r²SCAN gives hexagonal YNi2Ir3 (space group P6/mmm, No. 191) (remark: metallic, and in good metals electrons carry most of the heat) a Pugh's ratio B/G of 2.28, a longitudinal speed of sound of 5.10 km/s, a vt of 2.68 km/s, a vm of 3.00 km/s, a Debye temperature of 358 K and a minimal lattice thermal conductivity (k_min) of 0.93 W m⁻¹ K⁻¹.

r2SCAN+rVV10 gives triclinic chlorobenzoic acid (space group P-1, No. 2) a Pugh's ratio B/G of 2.23, a longitudinal speed of sound of 3.64 km/s, a vt of 1.93 km/s, a vm of 2.16 km/s, a Debye temperature of 294 K and a minimal lattice thermal conductivity (k_min) of 0.88 W m⁻¹ K⁻¹.

r²SCAN predicts that Sc2ZnGa2 (space group C2/m) (remark: metallic, and in good metals electrons carry most of the heat) has a Pugh's ratio B/G of 1.50, a longitudinal speed of sound of 5.61 km/s, a vt of 3.33 km/s, a vm of 3.69 km/s, a Debye temperature of 417 K and a minimal lattice thermal conductivity (k_min) of 0.98 W m⁻¹ K⁻¹.

r²SCAN predicts that orthorhombic NbRhPt4 (space group Cmmm, No. 65) (remark: metallic, and in good metals electrons carry most of the heat) has a Pugh's ratio B/G of 2.61, a longitudinal speed of sound of 4.73 km/s, a vt of 2.38 km/s, a vm of 2.67 km/s, a Debye temperature of 321 K and a minimal lattice thermal conductivity (k_min) of 0.86 W m⁻¹ K⁻¹.

r²SCAN gives KHf2(PO4)3 (space group R-3c) a Pugh's ratio B/G of 2.42, a longitudinal speed of sound of 6.83 km/s, a vt of 3.52 km/s, a vm of 3.95 km/s, a Debye temperature of 481 K and a minimal lattice thermal conductivity (k_min) of 1.3 W m⁻¹ K⁻¹.

r2SCAN+U+rVV10 gives MgV6O5F19 (space group P1) a Pugh's ratio B/G of 1.49, a longitudinal speed of sound of 4.46 km/s, a vt of 2.65 km/s, a vm of 2.94 km/s, a Debye temperature of 382 K and a minimal lattice thermal conductivity (k_min) of 1.0 W m⁻¹ K⁻¹.

r²SCAN predicts that orthorhombic Ba2HoCu4O8 (space group Cmmm, No. 65) (remark: metallic, and in good metals electrons carry most of the heat) has a Pugh's ratio B/G of 2.33, a longitudinal speed of sound of 5.24 km/s, a vt of 2.74 km/s, a vm of 3.06 km/s, a Debye temperature of 384 K and a minimal lattice thermal conductivity (k_min) of 1.1 W m⁻¹ K⁻¹.

r²SCAN gives tetragonal ZrFe2P2 (space group I4/mmm, No. 139) (remark: metallic, and in good metals electrons carry most of the heat) a Pugh's ratio B/G of 1.52, a longitudinal speed of sound of 7.39 km/s, a vt of 4.37 km/s, a vm of 4.84 km/s, a Debye temperature of 620 K and a minimal lattice thermal conductivity (k_min) of 1.7 W m⁻¹ K⁻¹.

r²SCAN predicts that orthorhombic WRhIr2 (space group Ama2, No. 40) (remark: metallic, and in good metals electrons carry most of the heat) has a Pugh's ratio B/G of 1.90, a longitudinal speed of sound of 5.60 km/s, a vt of 3.12 km/s, a vm of 3.47 km/s, a Debye temperature of 426 K and a minimal lattice thermal conductivity (k_min) of 1.1 W m⁻¹ K⁻¹.

r²SCAN predicts that orthorhombic TlEr2Cu3S5 (space group Cmcm, No. 63) has a Pugh's ratio B/G of 1.87, a longitudinal speed of sound of 4.06 km/s, a vt of 2.27 km/s, a vm of 2.52 km/s, a Debye temperature of 277 K and a minimal lattice thermal conductivity (k_min) of 0.65 W m⁻¹ K⁻¹.

r²SCAN gives TiTa5Nb4 (space group C2/m) (remark: metallic, and in good metals electrons carry most of the heat) a Pugh's ratio B/G of 3.83, a longitudinal speed of sound of 4.47 km/s, a vt of 1.97 km/s, a vm of 2.22 km/s, a Debye temperature of 252 K and a minimal lattice thermal conductivity (k_min) of 0.68 W m⁻¹ K⁻¹.

r²SCAN predicts that orthorhombic Sc2Mn3Co (space group Cmcm, No. 63) (remark: metallic, and in good metals electrons carry most of the heat) has a Pugh's ratio B/G of 1.45, a longitudinal speed of sound of 5.43 km/s, a vt of 3.26 km/s, a vm of 3.60 km/s, a Debye temperature of 429 K and a minimal lattice thermal conductivity (k_min) of 1.1 W m⁻¹ K⁻¹.

r²SCAN predicts that alpha-zinc phosphate has a Pugh's ratio B/G of 1.68, a longitudinal speed of sound of 4.22 km/s, a vt of 2.43 km/s, a vm of 2.70 km/s, a Debye temperature of 343 K and a minimal lattice thermal conductivity (k_min) of 0.92 W m⁻¹ K⁻¹.

r2SCAN+rVV10 gives monoclinic Ba2SnS4 (space group P21/c, No. 14) a Pugh's ratio B/G of 2.76, a longitudinal speed of sound of 3.64 km/s, a vt of 1.80 km/s, a vm of 2.02 km/s, a Debye temperature of 197 K and a minimal lattice thermal conductivity (k_min) of 0.43 W m⁻¹ K⁻¹.

r²SCAN predicts that orthorhombic Ta3Rh3Pd2 (space group Pmmm, No. 47) (remark: metallic, and in good metals electrons carry most of the heat) has a Pugh's ratio B/G of 2.42, a longitudinal speed of sound of 5.17 km/s, a vt of 2.67 km/s, a vm of 2.99 km/s, a Debye temperature of 358 K and a minimal lattice thermal conductivity (k_min) of 0.95 W m⁻¹ K⁻¹.

r²SCAN gives trigonal ScCu2As2 (space group P-3m1, No. 164) (remark: metallic, and in good metals electrons carry most of the heat) a Pugh's ratio B/G of 3.16, a longitudinal speed of sound of 4.83 km/s, a vt of 2.28 km/s, a vm of 2.56 km/s, a Debye temperature of 296 K and a minimal lattice thermal conductivity (k_min) of 0.79 W m⁻¹ K⁻¹.

r²SCAN gives orthorhombic Nb14S5 (space group Pnma, No. 62) (remark: metallic, and in good metals electrons carry most of the heat) a Pugh's ratio B/G of 2.22, a longitudinal speed of sound of 6.36 km/s, a vt of 3.37 km/s, a vm of 3.77 km/s, a Debye temperature of 441 K and a minimal lattice thermal conductivity (k_min) of 1.1 W m⁻¹ K⁻¹.

r²SCAN gives FePd4Pt4 (space group I4/mmm) (remark: metallic, and in good metals electrons carry most of the heat) a Pugh's ratio B/G of 2.83, a longitudinal speed of sound of 4.53 km/s, a vt of 2.22 km/s, a vm of 2.49 km/s, a Debye temperature of 302 K and a minimal lattice thermal conductivity (k_min) of 0.83 W m⁻¹ K⁻¹.

r²SCAN predicts that Sr4ZnIn3 (space group P4/mmm) (remark: metallic, and in good metals electrons carry most of the heat) has a Pugh's ratio B/G of 1.55, a longitudinal speed of sound of 3.39 km/s, a vt of 2.00 km/s, a vm of 2.21 km/s, a Debye temperature of 206 K and a minimal lattice thermal conductivity (k_min) of 0.40 W m⁻¹ K⁻¹.

r²SCAN predicts that monoclinic Sc4Pt2Zn5 (space group P2/m, No. 10) (remark: metallic, and in good metals electrons carry most of the heat) has a Pugh's ratio B/G of 3.28, a longitudinal speed of sound of 3.98 km/s, a vt of 1.85 km/s, a vm of 2.09 km/s, a Debye temperature of 237 K and a minimal lattice thermal conductivity (k_min) of 0.62 W m⁻¹ K⁻¹.

r²SCAN gives tetragonal YMg2Pt2 (space group I4/mmm, No. 139) (remark: metallic, and in good metals electrons carry most of the heat) a Pugh's ratio B/G of 4.50, a longitudinal speed of sound of 3.82 km/s, a vt of 1.58 km/s, a vm of 1.79 km/s, a Debye temperature of 197 K and a minimal lattice thermal conductivity (k_min) of 0.53 W m⁻¹ K⁻¹.

r2SCAN+rVV10 predicts that SrGeSe3 (space group C2/m) has a Pugh's ratio B/G of 2.09, a longitudinal speed of sound of 3.44 km/s, a vt of 1.86 km/s, a vm of 2.08 km/s, a Debye temperature of 205 K and a minimal lattice thermal conductivity (k_min) of 0.44 W m⁻¹ K⁻¹.

r²SCAN gives rhombohedral ordered Cd0.5Zn0.5O (space group R3m, No. 160) a Pugh's ratio B/G of 5.07, a longitudinal speed of sound of 4.93 km/s, a vt of 1.95 km/s, a vm of 2.21 km/s, a Debye temperature of 273 K and a minimal lattice thermal conductivity (k_min) of 0.85 W m⁻¹ K⁻¹.

r²SCAN gives rhombohedral ZnPdO3 (space group R-3, No. 148) a Pugh's ratio B/G of 3.61, a longitudinal speed of sound of 6.05 km/s, a vt of 2.72 km/s, a vm of 3.07 km/s, a Debye temperature of 416 K and a minimal lattice thermal conductivity (k_min) of 1.3 W m⁻¹ K⁻¹.

r²SCAN gives rhombohedral AuSn2P (space group R-3m, No. 166) (remark: metallic, and in good metals electrons carry most of the heat) a Pugh's ratio B/G of 2.06, a longitudinal speed of sound of 3.84 km/s, a vt of 2.09 km/s, a vm of 2.33 km/s, a Debye temperature of 247 K and a minimal lattice thermal conductivity (k_min) of 0.57 W m⁻¹ K⁻¹.

r2SCAN+U predicts that orthorhombic Gd3MoO7 (space group P212121, No. 19) has a Pugh's ratio B/G of 1.82, a longitudinal speed of sound of 5.34 km/s, a vt of 3.01 km/s, a vm of 3.34 km/s, a Debye temperature of 419 K and a minimal lattice thermal conductivity (k_min) of 1.1 W m⁻¹ K⁻¹.

r2SCAN+rVV10 gives SrInSe2 (space group P4/mmm) (remark: metallic, and in good metals electrons carry most of the heat) a Pugh's ratio B/G of 2.37, a longitudinal speed of sound of 3.84 km/s, a vt of 2.00 km/s, a vm of 2.24 km/s, a Debye temperature of 220 K and a minimal lattice thermal conductivity (k_min) of 0.47 W m⁻¹ K⁻¹.

r2SCAN+U gives triclinic NiCo3F8 (space group P1, No. 1) a Pugh's ratio B/G of 4.39, a longitudinal speed of sound of 5.27 km/s, a vt of 2.20 km/s, a vm of 2.49 km/s, a Debye temperature of 311 K and a minimal lattice thermal conductivity (k_min) of 0.95 W m⁻¹ K⁻¹.

r²SCAN gives rhombohedral Mg2Ni3In2 (space group R3m, No. 160) (remark: metallic, and in good metals electrons carry most of the heat) a Pugh's ratio B/G of 1.90, a longitudinal speed of sound of 4.98 km/s, a vt of 2.77 km/s, a vm of 3.09 km/s, a Debye temperature of 365 K and a minimal lattice thermal conductivity (k_min) of 0.92 W m⁻¹ K⁻¹.

r²SCAN predicts that orthorhombic Tl2CaO4 (space group Cmcm, No. 63) has a Pugh's ratio B/G of 2.72, a longitudinal speed of sound of 4.67 km/s, a vt of 2.32 km/s, a vm of 2.60 km/s, a Debye temperature of 322 K and a minimal lattice thermal conductivity (k_min) of 0.90 W m⁻¹ K⁻¹.

r2SCAN+rVV10 predicts that triclinic C16H38Br2N2O2 (space group P-1, No. 2) has a Pugh's ratio B/G of 2.81, a longitudinal speed of sound of 3.66 km/s, a vt of 1.80 km/s, a vm of 2.02 km/s, a Debye temperature of 297 K and a minimal lattice thermal conductivity (k_min) of 0.99 W m⁻¹ K⁻¹.

r²SCAN predicts that scheelite gadolinium vanadate has a Pugh's ratio B/G of 2.47, a longitudinal speed of sound of 6.14 km/s, a vt of 3.14 km/s, a vm of 3.52 km/s, a Debye temperature of 456 K and a minimal lattice thermal conductivity (k_min) of 1.3 W m⁻¹ K⁻¹.